Calculated properties

At the DFT (r2SCAN) level, tetragonal In2TeSe4 (#87) shows a Frohlich binding (hole) of 53 meV and a Frohlich binding (electron) of 14 meV.

According to DFT (r2SCAN), CaMg5S6 (C2/m) has a Frohlich binding (hole) of 116 meV and a Frohlich binding (electron) of 75 meV.

According to DFT (r2SCAN), pyrite-type RuTe2 has a Frohlich binding (hole) of 10 meV and a Frohlich binding (electron) of 5 meV.